According to DFT (PBEsol), Si2CSn (Fmm2) (+3% (010) biaxial strain, out-of-plane dimension fixed) has an energy relative to the unstrained cell of 23.17 meV/atom and a mean in-plane stress, positive in tension of 6.333 GPa.
According to BEEF-vdW, La2Ca3 (11-20) (R-3m) (slab thickness = 7.5 Å) has a density of states within about 0.2 eV of the Fermi level of 1.565 states/eV per atom.
At the r²SCAN+rVV10 level, a-As0.43Te0.32Se0.25 (remark: a learned potential made the glass; this method failed its lab check; its conductivities tend to be low) shows a Allen-Feldman thermal conductivity (100 K) of 0.123 W/(m K), a Allen-Feldman thermal conductivity (150 K) of 0.128 W/(m K), a Allen-Feldman thermal conductivity (200 K) of 0.130 W/(m K), a Allen-Feldman thermal conductivity (250 K) of 0.131 W/(m K), a Allen-Feldman thermal conductivity (400 K) of 0.132 W/(m K) and a Allen-Feldman thermal conductivity (500 K) of 0.133 W/(m K).
At the DFT (r2SCAN) level, TcTl2Cl2F4 (C2/m) shows a volume of 21 Å³/atom.
At the hybrid DFT (HSE06) level, a random mixed crystal of Y5.333Sc0.667WO12 (R-3) shows a calculated band gap of 4.6 eV.
According to r²SCAN + SOC, HgAgKSe2 (C2/m) has a valence spin splitting of 0.00 meV, a valence spin splitting coefficient α of 0.00 eV Å, a conduction spin splitting of 0.00 meV and a conduction spin splitting coefficient α of 0.00 eV Å.
At the DFT (r2SCAN) level, MgCa3S4 (P4/mmm) shows a mean Bader charge (Ca) of 1.51 e, a mean Bader charge (Mg) of 1.71 e and a mean Bader charge (S) of -1.56 e.
At the r²SCAN+rVV10 level, the (10-1) surface of NbO2 (P21/c) shows a surface energy of 1.5 J/m2.
According to DFT (r2SCAN), K3RbAs2O5 (Cm) has a mean electron mass of 1.60 m_e.
At the r²SCAN+U level, CaVAs2O7 (P21/c) shows a mean Bader charge (Ca) of 1.66 e, a mean Bader charge (V) of 2.15 e, a mean Bader charge (As) of 2.34 e and a mean Bader charge (O) of -1.21 e.
According to r²SCAN+rVV10, LiAgPuCl6 (P-31c) has a nearest neighbours (Li–Cl) of 2.55 Å, a nearest neighbours (Pu–Cl) of 2.61 Å and a nearest neighbours (Ag–Cl) of 2.72 Å.
At the DFT (r2SCAN) level, Co3MoTi4 (P4/mmm) shows a shear modulus of 65 GPa.
At the r²SCAN + SOC level, valence-band holes in MgCa3O4 (Cmmm) shows a Seebeck coefficient at 600 K (doping 1e+18 per cm³) of 753 μV/K, a Seebeck coefficient at 600 K (doping 1e+19 per cm³) of 555 μV/K, a Seebeck coefficient at 600 K (doping 1e+20 per cm³) of 359 μV/K and a Seebeck coefficient at 600 K (doping 1e+21 per cm³) of 179 μV/K.
According to DFT (r2SCAN), Mn3Gd2Sb4S12 (P-1) has an elastic constant (C11) of 97.2 GPa, an elastic constant (C12) of 26.0 GPa, an elastic constant (C13) of 24.1 GPa, an elastic constant (C22) of 73.5 GPa, an elastic constant (C23) of 28.9 GPa and an elastic constant (C33) of 83.3 GPa.
At the PET-OMat-S (machine-learned potential) level, GaCu3Au3 (P63/m) shows an energy of formation of -0.1 eV/atom.
According to HSE06+BSE, TaAlCa2O6 (Fm-3m) has a binding energy of the lowest direct exciton of 0.666 eV and a refractive index at 589 nm with excitons of 2.143.